Simulation summary

r2SCAN+rVV10 predicts that CuOF2 (space group C2/m) has a d ln M/d ln V of 0.08 and an incompressibility K of 19.7 GPa.
DFT-r2SCAN gives W3Co3C (space group Fd-3m) a d ln M/d ln V of 2.04 and an incompressibility K of 294 GPa.
DFT-r2SCAN gives ZrMn6Sn6 (space group P6/mmm) a d ln M/d ln V of 0.84 and an incompressibility K of 67.8 GPa.
DFT-r2SCAN predicts that Sc₃MnSi₃ (space group No. 12) has a d ln M/d ln V of 1.24 and an incompressibility K of 102 GPa.
DFT-r2SCAN gives Y₂ScAuO (space group No. 123) a d ln M/d ln V of 9.24 and an incompressibility K of 105 GPa.
DFT-r2SCAN gives MnPt₂ (space group No. 141) a d ln M/d ln V of 0.43 and an incompressibility K of 205 GPa.
r2SCAN+U predicts that FeW(PO₄)₂ (space group No. 11) has a d ln M/d ln V of 0.04 and an incompressibility K of 56.4 GPa.
DFT-r2SCAN gives Fe5Co3 (space group R-3m) a d ln M/d ln V of 0.37 and an incompressibility K of 205 GPa.
DFT-r2SCAN gives MnPt₇ (space group No. 225) a d ln M/d ln V of 0.31 and an incompressibility K of 249 GPa.
DFT-r2SCAN predicts that Nb14FePt (space group P4/mmm) has a d ln M/d ln V of 2.66 and an incompressibility K of 180 GPa.
DFT-r2SCAN predicts that Fe3Al4 (space group C2/m) has a d ln M/d ln V of 0.94 and an incompressibility K of 131 GPa.
DFT-r2SCAN predicts that Hf2FeIr (space group Fm-3m) has a d ln M/d ln V of 1.76 and an incompressibility K of 187 GPa.
DFT-r2SCAN gives EuIr₂ (space group No. 227) a d ln M/d ln V of 0.20 and an incompressibility K of 182 GPa.
DFT-r2SCAN predicts that Sc₁₂Co₅Ga (space group No. 71) has a d ln M/d ln V of 4.97 and an incompressibility K of 74.4 GPa.
DFT-r2SCAN gives YVFe₄ (space group No. 216) a d ln M/d ln V of 0.79 and an incompressibility K of 117 GPa.
DFT-r2SCAN gives Y₈Al (space group No. 139) a d ln M/d ln V of 1.50 and an incompressibility K of 40.6 GPa.
DFT-r2SCAN gives La₃SnSi (space group No. 65) a d ln M/d ln V of 1.48 and an incompressibility K of 53.0 GPa.
DFT-r2SCAN predicts that Hf₃Co₂Au (space group No. 123) has a d ln M/d ln V of 1.44 and an incompressibility K of 151 GPa.
DFT-r2SCAN predicts that Fe2Ni5Ga (space group Fmmm) has a d ln M/d ln V of 0.64 and an incompressibility K of 196 GPa.
DFT-r2SCAN gives Sr₁₆Ru₁₅O₄₈ (space group No. 2) a d ln M/d ln V of 0.20 and an incompressibility K of 169 GPa.
DFT-r2SCAN gives Ti₅ZnIn₂ (space group No. 139) a d ln M/d ln V of 2.48 and an incompressibility K of 101 GPa.
DFT-r2SCAN predicts that VPdAu (space group C2/c) has a d ln M/d ln V of 1.81 and an incompressibility K of 153 GPa.
DFT-r2SCAN predicts that ScFe₆Sn₆ (space group No. 191) has a d ln M/d ln V of 0.75 and an incompressibility K of 106 GPa.
DFT-r2SCAN predicts that Gd₂W₄O₁₅ (space group No. 2) has a d ln M/d ln V of 0.01 and an incompressibility K of 59.2 GPa.